* Tc3Se4I in P21/c, interstitial H: r2SCAN+rVV10 with HSE06 band edges number of unpaired spins in charge state +1 0.00, number of unpaired spins in charge state 0 1, number of unpaired spins in charge state -1 0.00
* Ca2MgAs2 in Cmc21, point defect Ca_i: r2SCAN+rVV10 with HSE06 band edges (remark: further charges may be stable) number of unpaired spins in charge state +2 0.00, number of unpaired spins in charge state +1 1
* boron subarsenide (B6As), point defect Te_As: r2SCAN with HSE06 band edges (remark: further charges may be stable) number of unpaired spins in charge state +1 0.00, number of unpaired spins in charge state 0 1
* O1-NiO2 in P-3m1, Cl on O's site: r2SCAN+rVV10 with HSE06 band edges number of unpaired spins in charge state +1 0.00, number of unpaired spins in charge state 0 1, number of unpaired spins in charge state -1 2